Formula	Space group	Functional	Remark	Result
orthorhombic VCsO$_{2}$Se	Cmc2$_{1}$	GGA-PBE	-	total spin moment 0.00 μB/formula unit
MnIn4	Im-3m	GGA-PBEsol	-	net moment per formula unit 0.00 μB
NaBa3BiO6	R-3c	r²SCANh	-	magnetic moment 0.00 μB per formula unit
tetragonal ScHo$_{2}$Ge$_{2}$	P4/mbm	r²SCAN	4f moments left out; the magnetic order is undecided	net moment 0.47 μB per formula unit
LuPt2Ga2	P-3m1	r²SCAN	-	total spin moment 0.00 μB/formula unit
triclinic VSeF$_{2}$	P$\bar{1}$	r²SCAN+U+rVV10	the magnetic order is undecided	magnetic moment per formula unit 0.00 μB
orthorhombic Pd$_{4}$Fe$_{10}$CrV	Cmmm	vdW-DF2	doubtful; another spin order may be lower	magnetic moment 19.69 μB/formula unit
triclinic VHBrCl$_{6}$	P1	r²SCAN+rVV10	-	total spin moment 0.00 μB per formula unit
monoclinic SnSrGeO$_{5}$	C2/c	r²SCAN+rVV10	-	magnetic moment 0.00 μB/formula unit
tetragonal AgCo$_{2}$Hf	P4/mmm	LDA+SOC	another spin order may be lower	total spin moment 0.76 μB per formula unit
tetragonal WTi$_{3}$Ge$_{4}$Sb$_{4}$	P4mm	r²SCAN	-	net magnetic moment 0.00 μB per formula unit
orthorhombic FeNiCs$_{2}$O$_{4}$	Cmc2$_{1}$	r²SCAN+rVV10	the magnetic order is undecided	total magnetic moment per formula unit 2.0 μB
cubic cadmium polonide (CdPo)	F$\bar{4}$3m	r²SCAN	-	net moment per formula unit 0.00 μB
B4COCl6	R3m	rev-vdW-DF2	-	net magnetic moment per formula unit 0.00 μB
hexagonal Zn$_{2}$AuCa$_{2}$P$_{3}$	P6$_{3}$/mmc	r²SCAN	-	total spin moment per formula unit 0.00 μB
rhombohedral SnFe$_{8}$Hf$_{3}$	R3m	r²SCAN	-	net magnetic moment 15.97 μB/formula unit